DFT results

r2SCAN gives Sr₃LaSi₈ (P4̄m2, No. 115) a volume-normalised absorption cross-section of a small spherical particle in water over 400–700 nm of 20 μm²/μm³ and a volume-normalised absorption cross-section of a small spherical particle in water over 700–1350 nm of 5.8 μm²/μm³.
r2SCAN gives Mn6AlSi (P4/mmm) a volume-normalised absorption cross-section of a small spherical particle in water over 400–700 nm of 12 μm²/μm³ and a volume-normalised absorption cross-section of a small spherical particle in water over 700–1350 nm of 5.1 μm²/μm³.
r2SCAN gives Mg₂Pd₃Pt₃ (Pmmm, No. 47) a volume-normalised absorption cross-section of a small spherical particle in water over 400–700 nm of 16 μm²/μm³ and a volume-normalised absorption cross-section of a small spherical particle in water over 700–1350 nm of 4.1 μm²/μm³.
r2SCAN+rVV10 predicts that YSe₃ (Cmcm, No. 63) has a volume-normalised absorption cross-section of a small spherical particle in water over 400–700 nm of 33 μm²/μm³ and a volume-normalised absorption cross-section of a small spherical particle in water over 700–1350 nm of 1.1 μm²/μm³.
r2SCAN gives Pt2RhS4 (Imma) a volume-normalised absorption cross-section of a small spherical particle in water over 400–700 nm of 16 μm²/μm³ and a volume-normalised absorption cross-section of a small spherical particle in water over 700–1350 nm of 3.4 μm²/μm³.
r2SCAN gives Sc₃IrGa₂Al₃ (P6̄2m, No. 189) a volume-normalised absorption cross-section of a small spherical particle in water over 400–700 nm of 14 μm²/μm³ and a volume-normalised absorption cross-section of a small spherical particle in water over 700–1350 nm of 5.6 μm²/μm³.
r2SCAN predicts that Pt₇Cu (Fm3̄m, No. 225) has a volume-normalised absorption cross-section of a small spherical particle in water over 400–700 nm of 12 μm²/μm³ and a volume-normalised absorption cross-section of a small spherical particle in water over 700–1350 nm of 2.0 μm²/μm³.
r2SCAN gives Mg₄Au₃Zn (P4/mmm, No. 123) a volume-normalised absorption cross-section of a small spherical particle in water over 400–700 nm of 6.7 μm²/μm³ and a volume-normalised absorption cross-section of a small spherical particle in water over 700–1350 nm of 1.6 μm²/μm³.